DFT results

## L21 Ni2NbSn
r2SCAN results
energy above hull (E_hull): 87 meV per atom
cohesive energy (E_coh): 4.95 eV atom⁻¹
N(EF): 0.51 per eV per atom
bare Sommerfeld coefficient: 4.84 mJ/(mol K²)
density: 9.40 g/cm^3
E_form (SOC): -0.196 eV atom⁻¹
measured: Sommerfeld coefficient = 4 mJ/(mol K²) (Heusler), density = 9.34 g/cm³ (AlCu2Mn type, powder, X-ray density)

## skutterudite Sn3Ir2Se3
r2SCAN results
phonon contribution to the entropy (T = 50 K): 28.0 J/(mol K)
phonon contribution to the entropy (T = 100 K): 94.4 J/(mol K)
phonon contribution to the entropy (T = 200 K): 204.8 J/(mol K)
phonon contribution to the entropy (T = 298 K): 278.4 J/(mol K)
phonon contribution to the entropy (T = 600 K): 413.6 J/(mol K)
phonon contribution to the entropy (T = 1000 K): 515.2 J/(mol K)

## Cu2RhTe4 [Imma]
r2SCAN results
energy above hull (E_hull): 60 meV per atom
cohesive energy (E_coh): 3.38 eV atom⁻¹
N(EF): 0.58 per eV per atom
bare Sommerfeld coefficient: 9.66 mJ/(mol K²)
density: 7.33 g/cm^3
E_form (SOC): -0.193 eV atom⁻¹

## SrLa2Mn6Ge6 [I4/mmm]
r2SCAN, harmonic results
r2SCAN ratio of the top to the bottom of the first phonon gap (1 if gapless): 1
zero-point vibrational energy (ZPVE) from the r2SCAN meta-GGA: 28.8 meV per atom
r2SCAN vibrational entropy at 298 K: 522 J/(mol K)

## Ti4MoCo [Cmmm]
r2SCAN results
energy above hull (E_hull): 60 meV per atom
cohesive energy (E_coh): 4.97 eV atom⁻¹
N(EF): 0.59 per eV per atom
bare Sommerfeld coefficient: 8.40 mJ/(mol K²)
density: 6.14 g/cm^3

## Ba3YPd2O9 [P-3m1]
r2SCAN results
energy above hull (E_hull): 58 meV per atom
cohesive energy (E_coh): 5.03 eV atom⁻¹
N(EF): 0.55 per eV per atom
bare Sommerfeld coefficient: 19.5 mJ/(mol K²)
density: 6.76 g/cm^3

## LaPu2H8 [Immm]
r2SCAN results
energy above hull (E_hull): 4 meV per atom
cohesive energy (E_coh): 3.28 eV atom⁻¹
N(EF): 0.28 per eV per atom
bare Sommerfeld coefficient: 7.4 mJ/(mol K²)
density: 8.81 g/cm^3
E_form (SOC): -0.617 eV atom⁻¹

## Ta2W4Ti [R-3m]
PBEsol+DMFT results
γ: 18.459 mJ/(mol K²)

## Li2TiS3 [R-3]
PET-MAD, harmonic, at constant volume, on a structure that the potential relaxed and DFT didn't results
constant-volume heat capacity CV at 298 K (MLIP, harmonic approximation): 133.2 J/(mol K)

## Pb2FeO5 [Cmcm]
r2SCAN+U results
energy above hull (E_hull): 130 meV per atom
N(EF): 0.27 per eV per atom
bare Sommerfeld coefficient: 5.12 mJ/(mol K²)
density: 7.64 g/cm^3
E_form (SOC): -1.109 eV atom⁻¹

## Hf2FeCo3 [R-3m]
r2SCAN results
energy above hull (E_hull): 71 meV per atom
cohesive energy (E_coh): 5.54 eV atom⁻¹
N(EF): 0.61 per eV per atom
bare Sommerfeld coefficient: 8.70 mJ/(mol K²)
density: 11.75 g/cm^3
E_form (SOC): -0.282 eV atom⁻¹

## Lu2CoB6 [Pbam]
r2SCAN results
energy above hull (E_hull): 0.0 meV per atom
cohesive energy (E_coh): 6.30 eV atom⁻¹
N(EF): 0.21 per eV per atom
bare Sommerfeld coefficient: 4.32 mJ/(mol K²)
density: 8.93 g/cm^3